Crystal  Symmetry  Method  Remark  Energy of mixing from BaO and BaTe in the Fm-3m structure [meV/atom]
Ba4TeO3  Pm-3m  LDA  doubtful: it includes the strain energy of another functional's geometry  556.6